At the vdW-DF3-opt2 level, In8BiSb [P-3m1] (1 + 1 superlattice) (remark: doubtful: it includes the strain energy of another functional's geometry) shows a formation energy of 0.0 eV per atom.
According to r2SCAN+U, cubic Cs2NaFeF6 [Fm-3m, No. 225] has a bulk over shear modulus of 1.98, a longitudinal sound speed of 3.94 km/s, a transverse sound speed of 2.16 km/s, a mean sound speed of 2.41 km/s, a Debye temperature of 282 K and a minimum lattice thermal conductivity of 0.71 W/(m K).
According to r2SCAN, tetragonal SrPtSn2Si [I4mm, No. 107] has a permittivity at 633 nm (ε1) of 6.0 and a permittivity at 633 nm (ε2) of 18.
According to HSE06, monoclinic CrV3O9 [C2/c, No. 15] has a sizes of the largest moments within atomic spheres (Cr) of 2.39 μB.
At the r2SCAN+rVV10 level, the (101) face of orthorhombic KPbPS4 [Pnma, No. 62] shows a surface energy of 0.3 J/m².
At the r2SCAN+rVV10 level, GdCrB4 [Pbam] (remark: the magnetic order is undecided) shows a largest atomic moment of 6.95 μB, a magnetisation of 0.00 T, a size of the spin polarisation at Fermi level of 0.00 % and a lead of parallel spins over the best other order of -122 meV per magnetic atom.
At the HSE06 level, trigonal RbAgTiF6 [P312, No. 149] shows a calculated band gap of 4.7 eV.
According to r2SCAN, the (111) face of monoclinic Zr8ON2 [C2/m, No. 12] has a work function of 3.2 eV.
At the r2SCAN level, tetragonal SrPdCuSb2 [P4/nmm, No. 129] shows an electrons per atom (filled shells, Sb 5p) of 3.9 and a band centre from the Fermi level (filled shells, Sb 5p) of -3.22 eV.
At the PBEsol level, monoclinic WAlO4 [P21/c, No. 14] shows a density of states within about 0.4 eV of the Fermi level of 0.469 states/eV per atom, a shear modulus (Hill average) of 106.2 GPa, a Young's modulus (Hill average) of 276.8 GPa, an energy relative to the C2/m structure of 128.0 meV/atom, a Poisson's ratio (Hill average) of 0.304 and a longitudinal speed of sound in a polycrystal of 7.088 km/s.
According to r2SCAN+rVV10, monoclinic CsNbSBr4 [C2, No. 5] has an electrons per atom (filled shells, Cs 5p) of 6.0, a band centre from the valence band top (filled shells, Cs 5p) of -6.68 eV, an electrons per atom (filled shells, Nb 4d) of 3.7, an electrons per atom (filled shells, S 3p) of 4.3, a band centre from the valence band top (filled shells, S 3p) of -1.61 eV and an electrons per atom (filled shells, Br 4p) of 5.4.
At the r2SCAN level, tetragonal LiCeOS [P4/nmm, No. 129] shows an electron density of states mass of 3.8 m_e, an effective density of conduction states at 300 K of 1.9e+20 per cm³, a distance to the next conduction band of its spin of 0.00 eV, a hole mass of 47 m_e, a hole density of states mass of 18 m_e and an effective density of valence states at 300 K of 1.9e+21 per cm³.